ZrRuPdAl (F-43m) was studied in r2SCAN, where its energy of formation equals -0.75 eV per atom.

Experiment gives HgSe (F-43m) a formation enthalpy of -59 kJ/mol (cubic). zinc-blende HgSe (F-43m) was studied in optB86b-vdW, where its energy of formation equals -0.13 eV per atom.

Within r2SCAN, HfMnAs (Pnma) is found to have an energy of formation of -0.76 eV per atom.

Within r2SCAN, Na₃Li₂AtO₆ (C2/m) is found to have an energy of formation of -1.43 eV per atom.

Ru₂O₃ (C2/c) was studied in PBEsol, where its energy of formation equals -0.79 eV per atom.

Within r2SCAN, PbMo₄Re₂Se₂S₆ (P-1) is found to have an energy of formation of -0.74 eV per atom.

Within r2SCAN, Hf8C3N2 (C2/m) is found to have an energy of formation of -1.15 eV per atom.

LiTa3N4 (Pnnm) was studied in r2SCAN, where its energy of formation equals -1.37 eV per atom.